NbPtSi contact on β-Ga₂O₃(100); r2SCAN with HSE06 band edges (remark: this method failed its lab check); n-type Schottky barrier height: 0.45 eV; p-type Schottky barrier height: 3.74 eV
CsVF₃ in No. 194; r2SCAN+U; volumetric mass density: 4.90 g/cm³; signed distance to the hull of all other phases (positive above): -21 meV atom⁻¹
B-niobium(V) oxide, P_Nb center; HSE06 hybrid DFT; ε(+4/+2) − E_v: 1.34 eV; E_c − ε(+4/+2): 2.76 eV; ε(+2/0) − E_v: 1.63 eV; E_c − ε(+2/0): 2.47 eV; ε(0/-2) − E_v: 4.00 eV; E_c − ε(0/-2): 0.09 eV
CsPd₂F₅ in No. 74; r2SCAN meta-GGA; Bader volume averaged over Cs sites: 34.7 Å^3; Bader volume averaged over Pd sites: 16.1 Å^3; Bader volume averaged over F sites: 14.1 Å^3
ScSn₂ contact on Si(100); r2SCAN with HSE06 band edges (remark: this method failed its lab check); n-type Schottky barrier height: 0.12 eV; p-type Schottky barrier height: 1.00 eV
SrBiAs in No. 63, (001) slab, d_slab = 8.7 Å; r2SCAN+D3(BJ)+SOC (remark: doubtful: the cells may differ in a second way, such as a distortion that only some of them made, so their differences needn't come from the stated change); near-Fermi-level density of states (DOS, window half-width ≈ 0.2 eV): 0.400 states/eV per atom
BiCuO(AsO₄) in No. 2; r2SCAN+U; EFG V_zz (Bi): -63.1 ×10²¹ V/m²; electric field gradient asymmetry η at the bismuth nucleus: 0.33; absolute value of the nuclear quadrupole coupling constant of bismuth: 644 MHz; position of the highest-frequency peak in the bismuth NQR spectrum: 106 MHz; EFG V_zz (Cu): -19.2 ×10²¹ V/m²; electric field gradient asymmetry η at the copper nucleus: 0.35
Sr₂NbVO₆ in No. 12; r2SCAN+U shifted to the HSE06 gap; computed blueshift of the absorption onset from the bandgap: 0.64 eV; direct optical absorption onset E_onset at 10 μm⁻¹: 2.69 eV; absorption coefficient at 589 nm from direct transitions: 0.00 per μm; photovoltaic efficiency limit of a 0.5 μm film from direct optical transitions: 7.5 %
Fe₂TiCl₈ in No. 12; HSE06 hybrid DFT; computed band-gap energy: 1.7 eV
TbCoGa₄Ge in No. 123; r2SCAN meta-GGA (remark: 4f moments left out); total magnetic moment per atom: 0.0 μB per atom
RbCaF₃(100) on top of SrTiN₂(001); r2SCAN+rVV10; work of separation per unit area: 0.85 J m⁻²; shortest nearest-neighbour distance across the interface: 2.47 Å; interface dipole potential: -0.37 eV
Fe₃Ge in No. 223; SevenNet-l3i5 (machine-learned potential); lowest zone-center optical phonon frequency (negative if imaginary): 94.87 1/cm